Calculated properties

r2SCAN meta-GGA run on La4ScMg (space group P4/mmm) finished: E_f = 0.00 eV atom⁻¹
HSE06 hybrid DFT run on AlAsO3 (space group R-3, No. 148) finished: E_f = -2.19 eV atom⁻¹
r2SCAN meta-GGA run on In5P3S3 (space group Pmm2) finished: powder SHG coefficient = 30.7 pm/V, maximum second-order NLO coefficient d for co-polarized fundamental and SH waves = 47.0 pm/V, Miller δ = 0.128 pm/V
r2SCAN meta-GGA run on FeGa3Sc (space group Pm-3m, No. 221), Zn substituting for Ga (ZnGa) (10-fold site), 1 in 18 finished: energy of substitution = 0.22 eV
r2SCAN meta-GGA run on K2O6Sr2Te (space group C2/m, No. 12) finished: average partial charge on potassium by Bader partitioning = 0.85 e, average partial charge on strontium by Bader partitioning = 1.59 e, average partial charge on tellurium by Bader partitioning = 3.32 e, average partial charge on oxygen by Bader partitioning = -1.37 e
r2SCAN+rVV10 run on CaWO4·2H2O (space group C2/c) finished: electron band mass = 3.00 mₑ
DFT-LDA run on hexagonal B2Hf finished: density of states N(E) averaged over approximately EF ± 0.2 eV = 0.091 states/eV per atom
r2SCAN meta-GGA run on Cu4Ga2Zn3 (space group R-3m, No. 166), (10-14) slab finished: surface formation energy = 1.26 J/m^2
r2SCAN meta-GGA run on PuNiC2 (space group Amm2) finished: Vzz at the Ni nucleus = 2.09 ×10²¹ V/m², asymmetry parameter of the electric field gradient at Ni = 0.24, size of the Ni NMR quadrupolar coupling CQ = 8.18 MHz, maximum nickel nuclear quadrupole resonance (NQR) frequency = 4.13 MHz, Vzz at the C nucleus = -2.63 ×10²¹ V/m², asymmetry parameter of the electric field gradient at C = 0.26
GGA-PBEsol run on YZn5 (space group P6/mmm, No. 191) finished: ρλ product along [001] = 12.59 10⁻¹⁶ Ω m²
r2SCAN meta-GGA run on MgPdPt3 (space group P21/m, No. 11) finished: average Bader volume of Mg = 5.0 Å3, average Bader volume of Pd = 16.4 Å3, average Bader volume of Pt = 18.3 Å3
r2SCAN meta-GGA run on AlAu6Ca (space group P4/mmm, No. 123) finished: colour parameter L* = 86, a* coordinate in CIELAB color space = 1, b* coordinate in CIELAB colour space = 16, colour coordinate C* (CIELAB) = 16